First-principles data

Crystal  Space group  Theory  Remark  ΔE relative to the Amm2 configuration [meV atom⁻¹]
orthorhombic RuPd₃Ir₂Si₃  Imm2  TM  doubtful: it includes the strain energy of another functional's geometry  0.730